## monoclinic CoSbO<sub>2</sub>I (P2<sub>1</sub>/m, no. 11)
r2SCAN+U+rVV10 results
calculated band gap: 2.0 eV

## trigonal Mg<sub>3</sub>Ag<sub>2</sub>Au (P-3m1, no. 164)
DFT (r2SCAN) results
calculated band gap: 0.0 eV

## hexagonal Ba<sub>2</sub>Au<sub>2</sub>SnAs (P-6m2, no. 187)
DFT (r2SCAN) results
calculated band gap: 0.0 eV

## triclinic ordered Cs<sub>0.5</sub>Li<sub>0.5</sub>PbCl<sub>3</sub> (P1, no. 1)
r2SCAN+rVV10 results
calculated band gap: 3.3 eV